Compound	Space group	Case	Method	Remark	Result
tetragonal Ti14SiO30	P-42m, #111	-	r²SCAN	-	calculated energy gap 2.58 eV
Ba2CaWO6	C2/m	electrons	HSE06 with spin–orbit coupling	-	absolute Seebeck coefficient S(T = 900 K) at doping level N = 1e+18 cm⁻³ -742 μV/K; absolute Seebeck coefficient S(T = 900 K) at doping level N = 1e+19 cm⁻³ -544 μV/K; absolute Seebeck coefficient S(T = 900 K) at doping level N = 1e+20 cm⁻³ -347 μV/K; absolute Seebeck coefficient S(T = 900 K) at doping level N = 1e+21 cm⁻³ -162 μV/K
monoclinic V2FeS6	C2/m, #12	uniaxial strain ε = +1% along [010]	PBEsol+DMFT	-	maximum long-time d-shell magnetic moment in the paramagnetic phase 0.245 μ_B; largest instantaneous d-electron local moment 1.762 μ_B; quasiparticle mass renormalization 1.206
VFe8	I4/mmm	-	r²SCAN	-	ε″ (interband, 0.5 eV) 56; ε″ (interband, 0.75 eV) 34; ε″ (interband, 1 eV) 29; ε″ (interband, 1.25 eV) 27; ε″ (interband, 1.5 eV) 26; ε″ (interband, 2 eV) 23
Zr4Ir	I4/m	-	r²SCAN	-	compression modulus 115 GPa
Sr2CaTe3	Immm	-	r2SCAN+rVV10 and r2SCAN	-	Fröhlich coupling constant α for holes 1.53; hole polaron binding energy 35 meV; polaron-renormalized hole effective mass 0.75 m₀; averaged LO-phonon energy E_LO 23 meV
TiNb2O7	Cm	O vacancy, site 2a at 0.54 0 0.55, in the growth that favours it most	r2SCAN with HSE06 band edges	further charges may be stable; By its imaginary polar vibration the perfect crystal would distort at 0 K, and these numbers are for the undistorted form	formation energy in the +2 charge state with the Fermi level at the valence band maximum -5.49 eV; formation energy in the +1 charge state with the Fermi level at the valence band maximum -1.99 eV
monoclinic HgYRbO3	P21/m, #11	-	r2SCAN with spin–orbit coupling	-	spin splitting of the valence band 0.00 meV; α (VB spin splitting) 0.00 eV Å; magnitude of the conduction-band spin splitting 0.00 meV; linear spin-splitting coefficient of the conduction band 0.00 eV Å
tetragonal Au2Zr	I4/mmm, #139	-	revPBE+D3	-	average volume per atom 18.1 A^3/atom
tetragonal Al2Fe2YC	P4/mmm, #123	-	r²SCAN	-	paramagnetic Curie temperature θ_p -358 K
orthorhombic Cd2SrSb2	Pnma, #62	-	r²SCAN	-	magnetic moment per atom 0.00 Bohr magnetons per atom
hexagonal Ir2LaBa3O9	P63/mmc, #194	-	r²SCAN	-	density of states at the Fermi level with spin-orbit coupling 0.35 per eV per atom